* Ni3Sn (P63/mmc), Ta substituting for Ni, 1 in 18: MACE-MPA-0 (machine-learned potential) substitution energy 0.27 eV
* rhombohedral lanthanum yttrium oxide (LaY3O6) (R3, rhombohedral), Sr dopant on a La site, 1 out of 4: r²SCAN substitution energy 4.04 eV
* hexagonal hafnium nickel silicide (Hf6NiSi2) (P-62m, hexagonal), Al dopant on a Si site, 1 out of 6: GGA-PBEsol substitution energy 1.19 eV
* tetragonal digallium pentatelluride (I4/m, tetragonal), Ge dopant on a Te site (4-fold site), 1 out of 20: HSE substitution energy 0.54 eV